DFT results

GGA-PBE run on Si3GeC4 (space group P-43m) finished: cell volume = 87.21 Å³, number of atoms in the cell = 8, volume per atom = 10.90 Å³
GGA-PBEsol run on wurtzite mercury telluride finished: volume of the conventional unit cell (Z = 2) = 138.5 Å³
GGA-PBEsol run on In4TeS3 (space group Pm) (remark: doubtful: it relaxed to a cell whose proportions differ from the given one's by over 8%) finished: conventional cell volume = 200.2 Å³, number of formula units Z = 1
MS-PBEl run on cesium magnesium chloride (Cs2MgCl4) (space group I4/mmm) finished: unit cell volume = 472.9 Å³, number of formula units Z = 2
r²SCAN+D3(BJ) run on YAgS2 (space group P2/m) finished: conventional cell volume = 179.8 Å³, number of atoms in the cell = 8
r²SCAN+D3(BJ)-ATM run on V-In compound V2In (space group Cmcm) finished: cell volume (Z = 4) = 186.9 Å³
r²SCAN run on Cu-Zn-Sn compound Cu4ZnSn (space group F-43m) finished: unit cell volume (24 atoms) = 330.2 Å³, volume per atom = 13.76 Å³
optB88-vdW run on beryllium cadmium zinc telluride (Be2CdZn2Te5) (space group R3m) finished: unit cell volume (hexagonal axes, Z = 3) = 835.0 Å³
r²SCAN run on Sc2SiSe (space group R-3m) finished: cell volume V (hexagonal axes, Z = 3) = 247.7 Å³
HSE run on Ba2STe (space group P4/mmm) finished: unit-cell volume = 154.4 Å³, number of atoms in the cell = 4
r²SCAN run on SrLa2W2ReN9 (space group P3c1) finished: unit-cell volume (Z = 2) = 388.5 Å³, volume per atom = 12.95 Å³
r²SCAN run on Na2CdSiSe4 (space group I-4) finished: cell volume V = 445.3 Å³, number of formula units Z = 2, volume per atom = 27.83 Å³
r²SCAN+rVV10 run on RbInSBr2 (space group Cmce) finished: cell volume V = 1301 Å³, number of atoms in the cell = 40
HSEsol run on CdBePH (space group P3m1) finished: unit cell volume (4 atoms) = 51.96 Å³, volume per atom = 12.99 Å³
r²SCAN run on BaCu2GeS3Se (space group P1) finished: volume of the conventional unit cell (8 atoms) = 184.2 Å³
r²SCAN run on potassium dititanate (K2Ti2O5) (space group C2/m) finished: unit cell volume (18 atoms) = 280.4 Å³